Q: What does r2SCAN give for a (10-10) slab of painite (CaAl$_{9}$ZrO$_{15}$(BO$_{3}$)) (outermost layer 2 O, subsurface O and 3 O)?
A: The surface formation energy is 1.8 J/m^2.

Q: What does r2SCAN give for MgGaAl$_{2}$ intermetallic (space group P4/mmm, #123)?
A: The main component V$_{zz}$ of the EFG tensor at Mg is -0.16 ×10²¹ V/m², the η of the EFG at Mg is 0.00, the absolute value of the nuclear quadrupole coupling constant of magnesium is 0.763 MHz, the position of the highest-frequency peak in the magnesium NQR spectrum is 0.229 MHz, the main component V$_{zz}$ of the EFG tensor at Ga is 1.62 ×10²¹ V/m² and the η of the EFG at Ga is 0.00.

Task: estimate the r2SCAN result for a (21-31) slab of titanium cobalt boride TiCoB (space group P-62m, #189) (NM calculation).
Answer: surface formation energy 3.2 J/m^2

Task: estimate the r2SCAN result for the Co 2p core level of scandium cobalt silicide Sc$_{2}$CoSi$_{2}$ (space group C2/m, #12) (reference: CoTe2, in space group 164).
Answer: binding energy E$_{B}$ (E$_{F}$ = 0) 778.19 eV, core-level shift 0.13 eV, initial-state contribution to the core-level shift 0.36 eV and final-state part of the XPS binding energy shift -0.24 eV